Computed values

compound  space group  method  result
C15H12N2O  P-1, triclinic  r²SCAN+rVV10  EFG tensor eigenvalue Vzz for O 17.1 ×10²¹ V/m²; O quadrupolar asymmetry parameter ηQ 0.63; absolute value of the nuclear quadrupole coupling constant of oxygen 10.6 MHz; highest O NQR frequency 2.97 MHz
Ba2SnS3F2  Pnma, orthorhombic  r²SCAN  EFG tensor eigenvalue Vzz for F 0.167 ×10²¹ V/m²; F quadrupolar asymmetry parameter ηQ 0.96
TaAl  Cmcm, orthorhombic  r²SCAN  EFG tensor eigenvalue Vzz for Ta -27.3 ×10²¹ V/m²; Ta quadrupolar asymmetry parameter ηQ 0.33; absolute value of the nuclear quadrupole coupling constant of tantalum 2090 MHz; highest Ta NQR frequency 443 MHz; EFG tensor eigenvalue Vzz for Al 1.83 ×10²¹ V/m²; Al quadrupolar asymmetry parameter ηQ 0.63
K3BiNp2Se6  C2/m, monoclinic  r²SCAN+rVV10  EFG tensor eigenvalue Vzz for Bi -8.67 ×10²¹ V/m²; Bi quadrupolar asymmetry parameter ηQ 0.36; absolute value of the nuclear quadrupole coupling constant of bismuth 88.4 MHz; highest Bi NQR frequency 14.6 MHz
MgPd7Te2  I4/mmm, tetragonal  r²SCAN  EFG tensor eigenvalue Vzz for Mg 0.05 ×10²¹ V/m²; Mg quadrupolar asymmetry parameter ηQ 0.00; absolute value of the nuclear quadrupole coupling constant of magnesium 0.252 MHz; highest Mg NQR frequency 0.076 MHz; EFG tensor eigenvalue Vzz for Te -4.90 ×10²¹ V/m²; Te quadrupolar asymmetry parameter ηQ 0.00
AgInSnS4  Imma, orthorhombic  r²SCAN  EFG tensor eigenvalue Vzz for Ag 0.074 ×10²¹ V/m²; Ag quadrupolar asymmetry parameter ηQ 0.35; EFG tensor eigenvalue Vzz for In 3.94 ×10²¹ V/m²; In quadrupolar asymmetry parameter ηQ 0.75; absolute value of the nuclear quadrupole coupling constant of indium 73.5 MHz; highest In NQR frequency 11.7 MHz
KAg(SO4)2  P-1, triclinic  r²SCAN  EFG tensor eigenvalue Vzz for K -2.04 ×10²¹ V/m²; K quadrupolar asymmetry parameter ηQ 0.39; absolute value of the nuclear quadrupole coupling constant of potassium 2.98 MHz; highest K NQR frequency 1.53 MHz; EFG tensor eigenvalue Vzz for Ag -8.68 ×10²¹ V/m²; Ag quadrupolar asymmetry parameter ηQ 0.05
YAu4Ga2Al  R-3m, rhombohedral  r²SCAN  EFG tensor eigenvalue Vzz for Al 0.80 ×10²¹ V/m²; Al quadrupolar asymmetry parameter ηQ 0.00; absolute value of the nuclear quadrupole coupling constant of aluminum 2.82 MHz; highest Al NQR frequency 0.846 MHz
Fr3RbF4  Cmmm, orthorhombic  r²SCAN  EFG tensor eigenvalue Vzz for Rb 1.50 ×10²¹ V/m²; Rb quadrupolar asymmetry parameter ηQ 0.42; absolute value of the nuclear quadrupole coupling constant of rubidium 4.85 MHz; highest Rb NQR frequency 2.49 MHz
Na2NiH6  Fm-3m, cubic  r²SCAN  EFG tensor eigenvalue Vzz for Na 0.00 ×10²¹ V/m²; EFG tensor eigenvalue Vzz for Ni 0.00 ×10²¹ V/m²; EFG tensor eigenvalue Vzz for H 1.14 ×10²¹ V/m²; H quadrupolar asymmetry parameter ηQ 0.00; absolute value of the nuclear quadrupole coupling constant of hydrogen 0.079 MHz; highest H NQR frequency 0.059 MHz
Ca2Ag2Zn3  C2/m, monoclinic  r²SCAN  EFG tensor eigenvalue Vzz for Ca -0.91 ×10²¹ V/m²; Ca quadrupolar asymmetry parameter ηQ 0.98; absolute value of the nuclear quadrupole coupling constant of calcium 0.896 MHz; highest Ca NQR frequency 0.172 MHz; EFG tensor eigenvalue Vzz for Ag 9.63 ×10²¹ V/m²; Ag quadrupolar asymmetry parameter ηQ 0.52
Ti7VN8  Fm-3m  r²SCAN  EFG tensor eigenvalue Vzz for V 0.00 ×10²¹ V/m²
Ga2Te2S  Imm2, orthorhombic  r²SCAN+rVV10  EFG tensor eigenvalue Vzz for S -14.3 ×10²¹ V/m²; S quadrupolar asymmetry parameter ηQ 0.63; absolute value of the nuclear quadrupole coupling constant of sulfur 24.0 MHz; highest S NQR frequency 12.8 MHz
Hf7Sb2As2  Imm2, orthorhombic  r²SCAN  EFG tensor eigenvalue Vzz for As -6.59 ×10²¹ V/m²; As quadrupolar asymmetry parameter ηQ 0.67; absolute value of the nuclear quadrupole coupling constant of arsenic 49.5 MHz; highest As NQR frequency 26.5 MHz
C12H17PS3  P21, monoclinic  r²SCAN+rVV10  EFG tensor eigenvalue Vzz for P -0.96 ×10²¹ V/m²; P quadrupolar asymmetry parameter ηQ 0.43
NaH3Se2O6 (sodium trihydrogen selenite)  P21/c, monoclinic  r²SCAN  EFG tensor eigenvalue Vzz for Na -1.39 ×10²¹ V/m²; Na quadrupolar asymmetry parameter ηQ 0.92; absolute value of the nuclear quadrupole coupling constant of sodium 3.51 MHz; highest Na NQR frequency 1.99 MHz; EFG tensor eigenvalue Vzz for Se -37.0 ×10²¹ V/m²; Se quadrupolar asymmetry parameter ηQ 0.28
TiMoAs2  P-3m1, trigonal  r²SCAN  EFG tensor eigenvalue Vzz for Ti -0.90 ×10²¹ V/m²; Ti quadrupolar asymmetry parameter ηQ 0.00; absolute value of the nuclear quadrupole coupling constant of titanium 5.35 MHz; highest Ti NQR frequency 1.15 MHz; EFG tensor eigenvalue Vzz for Mo -4.78 ×10²¹ V/m²; Mo quadrupolar asymmetry parameter ηQ 0.00
SrOs2P2  I4/mmm, tetragonal  r²SCAN  EFG tensor eigenvalue Vzz for Sr -4.93 ×10²¹ V/m²; Sr quadrupolar asymmetry parameter ηQ 0.00; absolute value of the nuclear quadrupole coupling constant of strontium 36.3 MHz; highest Sr NQR frequency 6.06 MHz; EFG tensor eigenvalue Vzz for P -1.37 ×10²¹ V/m²; P quadrupolar asymmetry parameter ηQ 0.00
Ba8CoTi3Si8O32  P4, tetragonal  r²SCAN+U  EFG tensor eigenvalue Vzz for Co -10.3 ×10²¹ V/m²; Co quadrupolar asymmetry parameter ηQ 0.00; absolute value of the nuclear quadrupole coupling constant of cobalt 104 MHz; highest Co NQR frequency 22.4 MHz
CaIrF5  C2/c, monoclinic  r²SCAN  EFG tensor eigenvalue Vzz for Ca -2.52 ×10²¹ V/m²; Ca quadrupolar asymmetry parameter ηQ 0.32; absolute value of the nuclear quadrupole coupling constant of calcium 2.48 MHz; highest Ca NQR frequency 0.527 MHz
Rb2Ni2CoS4  Fmmm, orthorhombic  r²SCAN  EFG tensor eigenvalue Vzz for Rb -3.28 ×10²¹ V/m²; Rb quadrupolar asymmetry parameter ηQ 0.11; absolute value of the nuclear quadrupole coupling constant of rubidium 10.6 MHz; highest Rb NQR frequency 5.31 MHz; EFG tensor eigenvalue Vzz for Ni -12.0 ×10²¹ V/m²; Ni quadrupolar asymmetry parameter ηQ 0.48
Ni8SiB2  C2/m  r²SCAN  EFG tensor eigenvalue Vzz for Si 2.70 ×10²¹ V/m²; Si quadrupolar asymmetry parameter ηQ 0.56; EFG tensor eigenvalue Vzz for B 0.39 ×10²¹ V/m²; B quadrupolar asymmetry parameter ηQ 0.38; absolute value of the nuclear quadrupole coupling constant of boron 0.379 MHz; highest B NQR frequency 0.194 MHz
Co2Pt3Cu  P4/mmm, tetragonal  r²SCAN  EFG tensor eigenvalue Vzz for Co -5.65 ×10²¹ V/m²; Co quadrupolar asymmetry parameter ηQ 0.00; absolute value of the nuclear quadrupole coupling constant of cobalt 57.4 MHz; highest Co NQR frequency 12.3 MHz; EFG tensor eigenvalue Vzz for Cu 0.04 ×10²¹ V/m²
Rb4HBr2Cl  P2/m, monoclinic  r²SCAN+rVV10  EFG tensor eigenvalue Vzz for H -0.01 ×10²¹ V/m²; H quadrupolar asymmetry parameter ηQ 0.09; absolute value of the nuclear quadrupole coupling constant of hydrogen 0.0007 MHz; highest H NQR frequency 0.0006 MHz; EFG tensor eigenvalue Vzz for Cl -0.61 ×10²¹ V/m²; Cl quadrupolar asymmetry parameter ηQ 0.50
USe2Cl2  C2/m, monoclinic  r²SCAN+rVV10  EFG tensor eigenvalue Vzz for Cl -4.42 ×10²¹ V/m²; Cl quadrupolar asymmetry parameter ηQ 0.90; absolute value of the nuclear quadrupole coupling constant of chlorine 8.72 MHz; highest Cl NQR frequency 4.91 MHz
Ba2NF  I41/amd, tetragonal  r²SCAN  EFG tensor eigenvalue Vzz for Ba -19.3 ×10²¹ V/m²; Ba quadrupolar asymmetry parameter ηQ 0.61; absolute value of the nuclear quadrupole coupling constant of barium 110 MHz; highest Ba NQR frequency 58.4 MHz; EFG tensor eigenvalue Vzz for N -1.75 ×10²¹ V/m²; N quadrupolar asymmetry parameter ηQ 0.00
FeBO3  P63/mmc  r²SCAN+U  EFG tensor eigenvalue Vzz for Fe -1.15 ×10²¹ V/m²; Fe quadrupolar asymmetry parameter ηQ 0.04; EFG tensor eigenvalue Vzz for B 2.89 ×10²¹ V/m²; B quadrupolar asymmetry parameter ηQ 0.01; absolute value of the nuclear quadrupole coupling constant of boron 2.84 MHz; highest B NQR frequency 1.42 MHz
Ti3MoGa  Cmcm, orthorhombic  r²SCAN  EFG tensor eigenvalue Vzz for Mo -3.28 ×10²¹ V/m²; Mo quadrupolar asymmetry parameter ηQ 0.55; absolute value of the nuclear quadrupole coupling constant of molybdenum 1.74 MHz; highest Mo NQR frequency 0.497 MHz; EFG tensor eigenvalue Vzz for Ga 0.57 ×10²¹ V/m²; Ga quadrupolar asymmetry parameter ηQ 0.82
LiGdSi2  Pnma  r²SCAN  EFG tensor eigenvalue Vzz for Li -0.04 ×10²¹ V/m²; EFG tensor eigenvalue Vzz for Gd 11.4 ×10²¹ V/m²; Gd quadrupolar asymmetry parameter ηQ 0.97; absolute value of the nuclear quadrupole coupling constant of gadolinium 350 MHz; highest Gd NQR frequency 201 MHz
K3SbSe3S  R3c  r²SCAN+rVV10  EFG tensor eigenvalue Vzz for K -2.14 ×10²¹ V/m²; K quadrupolar asymmetry parameter ηQ 0.18; absolute value of the nuclear quadrupole coupling constant of potassium 3.12 MHz; highest K NQR frequency 1.57 MHz; EFG tensor eigenvalue Vzz for Sb -1.93 ×10²¹ V/m²; Sb quadrupolar asymmetry parameter ηQ 0.00
Cs2CuNbS4  Fddd  r²SCAN+rVV10  EFG tensor eigenvalue Vzz for S 3.91 ×10²¹ V/m²; S quadrupolar asymmetry parameter ηQ 0.30; absolute value of the nuclear quadrupole coupling constant of sulfur 6.55 MHz; highest S NQR frequency 3.33 MHz
PrCuCd  P-62m, hexagonal  r²SCAN  EFG tensor eigenvalue Vzz for Cd 0.92 ×10²¹ V/m²; Cd quadrupolar asymmetry parameter ηQ 0.35